Calculated properties

LuPd$_{2}$Ag (P4/mmm, #123) | PBEsol | unit cell volume (4 atoms) 67.23 Å³
Ba2SeF2 (I4/mmm) | vdW-DF-cx | volume of the unit cell 236.8 Å³ | number of atoms in the cell 10
PbThOS$_{2}$ (P4/nmm, #129) | r2SCAN+rVV10 | unit-cell volume (Z = 2) 209.6 Å³
KHSe$_{3}$ (P$\bar{1}$, #2) | r2SCAN | cell volume (Z = 2) 287.4 Å³ | volume per atom 28.74 Å³